Within PBEsol, tetragonal LaGa$_{6}$Pd (#123) is found to have a unit cell volume of 148.6 Å³ and a number of atoms in the cell of 8. AlTi4N3 (P63/mmc) was studied in r2SCAN, where its unit-cell volume (16 atoms) equals 180.0 Å³. Within PBE, huntite-type yttrium aluminium borate is found to have a unit-cell volume (hexagonal axes, Z = 3) of 555.0 Å³. Within SevenNet-0 (machine-learned potential), Sn4PbSTe4 (R3m) is found to have a unit cell volume (hexagonal axes) of 951.6 Å³, a number of formula units Z of 3 and a volume per atom of 31.72 Å³. Within MACE-MPA-0 (machine-learned potential), tetragonal InSb (indium monoantimonide) (#123) is found to have a unit cell volume (Z = 1) of 56.01 Å³. Within r2SCAN, Co2NiCuAl4 (Amm2) is found to have a cell volume V of 188.4 Å³ and a number of formula units Z of 2. Within r2SCAN, BaY2GeN4 (Cmcm) is found to have a cell volume (Z = 4) of 495.4 Å³ and a volume per atom of 15.48 Å³. rhombohedral K$_{3}$Au$_{3}$BiSb (#160) was studied in r2SCAN+rVV10, where its volume of the conventional unit cell (hexagonal axes) equals 715.4 Å³, its number of atoms in the cell equals 24 and its volume per atom equals 29.81 Å³. rhombohedral BaPbF$_{2}$Cl$_{2}$ (#166) was studied in PBE, where its conventional cell volume (hexagonal axes, Z = 3) equals 485.2 Å³. triclinic SeOBr$_{2}$ (selenium oxydibromide) (#2) was studied in r2SCAN, where its volume of the conventional unit cell equals 235.9 Å³, its number of atoms in the cell equals 8 and its volume per atom equals 29.49 Å³. trigonal CdPbSeTe (#156) was studied in PBE, where its cell volume V (4 atoms) equals 156.2 Å³. Within r2SCAN+rVV10, monoclinic C$_{12}$F$_{8}$N$_{4}$S$_{2}$ (#12) is found to have a cell volume of 640.5 Å³, a number of formula units Z of 2 and a volume per atom of 12.32 Å³. rhombohedral BaCa$_{2}$Al$_{9}$ (#166) was studied in r2SCAN, where its volume of the conventional unit cell (hexagonal axes) equals 769.0 Å³ and its number of formula units Z equals 3. inverse Heusler Ti$_{2}$CoGe was studied in PBEsol, where its unit-cell volume (16 atoms) equals 218.5 Å³ and its volume per atom equals 13.66 Å³. Within SOGGA, orthorhombic Ni$_{3}$S$_{2}$ (trinickel disulphide) (#63) is found to have a conventional cell volume (Z = 4) of 231.0 Å³. orthorhombic BaCo$_{2}$OS$_{2}$ (#59) was studied in r2SCAN, where its unit cell volume (12 atoms) equals 243.8 Å³. Within r2SCAN, cubic Ir$_{2}$VGa (#225) is found to have a conventional cell volume of 224.2 Å³ and a number of atoms in the cell of 16. Within HSE12, tetragonal Ca$_{2}$HgNSb (#123) is found to have a unit-cell volume of 108.5 Å³ and a number of formula units Z of 1. Pb7InTe8 (Fm-3m) was studied in r2SCAN+rVV10, where its conventional cell volume (64 atoms) equals 2152 Å³ and its volume per atom equals 33.63 Å³. tetragonal Y$_{2}$TeSe$_{3}$ (#115) was studied in vdW-DF-cx, where its volume of the conventional unit cell equals 143.1 Å³, its number of atoms in the cell equals 6 and its volume per atom equals 23.85 Å³. cubic EuAu (#221) was studied in PBE, where its volume of the unit cell (Z = 1) equals 52.32 Å³. Within PET-OMat-S (machine-learned potential), RhNiCu5 (Cm) is found to have a unit cell volume of 168.6 Å³ and a number of formula units Z of 2. Within r2SCAN, OsSbAs (Pmn21) is found to have a unit-cell volume of 115.9 Å³ and a number of formula units Z of 2. Within PET-OMat-S (machine-learned potential), cubic tripotassium bismuthide is found to have a cell volume V of 666.6 Å³ and a number of formula units Z of 4.